## La2NiPtO6 [P21/c]
MACE-MPA-0 (machine-learned potential) results
remark: without LO-TO splitting
highest zone-center phonon: 575 cm-1

## hexagonal dysprosium indate
r²SCAN+rVV10 results
remark: without LO-TO splitting
highest zone-center phonon: 649 cm-1

## SrAu2Zn [R-3m], on the lattice of SrRh2Zn
vdW-DF-cx results
remark: without LO-TO splitting
highest zone-center phonon: 212 cm-1

## Cd5Hg2S6Se [Imm2], uniaxial strain ε = +2% along [100]
PET-OMat-S (machine-learned potential) results
remark: without LO-TO splitting
highest zone-center phonon: 263 cm-1

## Nd2SiO4Se [Pbcm]
DFT (r2SCAN) results
remark: without LO-TO splitting
highest zone-center phonon: 960 cm-1

## ScNi5 [F-43m]
hybrid DFT (HSE06) results
remark: without LO-TO splitting
highest zone-center phonon: 398 cm-1

## D019 WIr3
PET-OMat-S (machine-learned potential) results
remark: without LO-TO splitting
highest zone-center phonon: 197 cm-1

## B2 ScCu
DFT (r2SCAN) results
remark: without LO-TO splitting
highest zone-center phonon: 194 cm-1

## Y2Zn2Pb [P4/mbm]
DFT (PBEsol) results
remark: without LO-TO splitting
highest zone-center phonon: 220 cm-1

## CdGaSbTe [R3m]
r²SCAN+rVV10 results
remark: without LO-TO splitting
highest zone-center phonon: 211 cm-1

## CoAu5 [Cmmm]
DFT (r2SCAN) results
remark: not the ground state; without LO-TO splitting
highest zone-center phonon: 157 cm-1

## Mg2Cd3STe4 [R3m]
hybrid DFT (HSE06) results
remark: without LO-TO splitting
highest zone-center phonon: 301 cm-1

## Rh4As4Te3S [Cm], on the lattice of Rh4As4Se3S
DFT (PBEsol) results
remark: without LO-TO splitting
highest zone-center phonon: 366 cm-1

## La2PdCuSb2O2 [P-4m2]
MACE-MPA-0 (machine-learned potential) results
remark: without LO-TO splitting
highest zone-center phonon: 367 cm-1

## Fe2AlSi [P4/mmm], under biaxial strain of -3.6% in the (100) plane, other dimensions fixed
DFT-LDA results
remark: without LO-TO splitting
highest zone-center phonon: 465 cm-1

## diamond (carbon), uniaxial strain ε = -0.5% along [110]
DFT (r2SCAN) results
remark: without LO-TO splitting
highest zone-center phonon: 1336 cm-1
measured: unstrained C (diamond, Fd-3m): highest zone-centre phonon 1331 cm⁻¹ (Raman)

## LiAgGa2S4 [I-42m]
PET-MAD-S 1.6 (machine-learned potential) results
remark: without LO-TO splitting
highest zone-center phonon: 397 cm-1

## BaIBr (barium bromoiodide) [Pnma]
DFT (PBEsol) results
remark: without LO-TO splitting
highest zone-center phonon: 123 cm-1

## GaVO3 [P63/mmc]
r²SCAN+U results
remark: without LO-TO splitting
highest zone-center phonon: 678 cm-1

## V2CSb [P63/mmc]
DFT (r2SCAN) results
remark: without LO-TO splitting
highest zone-center phonon: 644 cm-1

## Sc2CuSn [P4/mmm]
SevenNet-0 (machine-learned potential) results
remark: doubtful: it relaxed to a cell whose proportions differ from the given one's by over 8%; without LO-TO splitting
highest zone-center phonon: 164 cm-1

## ReB2-type ruthenium diboride, uniaxial strain ε = +2% along [0001]
DFT (r2SCAN) results
remark: without LO-TO splitting
highest zone-center phonon: 672 cm-1

## Y2ZrO2 [I4/mmm]
DFT (r2SCAN) results
remark: without LO-TO splitting
highest zone-center phonon: 570 cm-1

## LiTlZrF6 [P312]
DFT (PBEsol) results
remark: without LO-TO splitting
highest zone-center phonon: 566 cm-1